First-principles data

[DFT-r2SCAN] BaHfZn4 in P6/mmm: ε1 at 633 nm = 3.0, imaginary dielectric function ε2(633 nm) = 18
[DFT-r2SCAN] MnRu3Si8 in C2/m: shear modulus G = 121 GPa, E-modulus = 300 GPa
[DFT-r2SCAN] ScZr2Cu2 in P4/mbm: elastic tensor component C11 = 160 GPa, elastic tensor component C12 = 90.8 GPa, elastic tensor component C13 = 85.8 GPa, elastic tensor component C33 = 140 GPa, elastic tensor component C44 = 22.3 GPa, elastic tensor component C66 = 58.5 GPa
[r2SCAN+rVV10] cubic TmNiSb(110) with a cubic copper(I) iodide (110) overlayer: work of separation per unit area = 1.57 J/m^2, shortest nearest-neighbor distance across the interface = 2.53 Å, interface dipole potential step ΔV = 0.66 eV
[r2SCAN+rVV10 with HSE06 band edges] zinc-blende GaSb, C dopant on a Sb site (CSb): (-1/0) defect level above the top of the valence band = 0.02 eV, (-1/0) defect level below the bottom of the conduction band = 0.86 eV
[DFT-r2SCAN] SrGeO3 in P212121: peak center of the strongest Raman line = 493 cm-1, area percentage of the strongest Raman peak = 30, Raman efficiency (strongest line) = 99 ×10⁻⁹ per cm per sr, total Raman efficiency S_tot = 330 ×10⁻⁹ per cm per sr, ⟨ε∞⟩ = 3.04
[DFT-r2SCAN] YP5O14 in Pnma: elastic tensor component C11 = 143 GPa, elastic tensor component C12 = 57.5 GPa, elastic tensor component C13 = 35.8 GPa, elastic tensor component C22 = 153 GPa, elastic tensor component C23 = 56.9 GPa, elastic tensor component C33 = 86.6 GPa
[PBEsol+DMFT] Al4NiCuRh6 in #139: largest paramagnetic-state d-shell local moment at long times = 0.769 Bohr magnetons, maximum instantaneous local moment of a d shell = 1.151 Bohr magnetons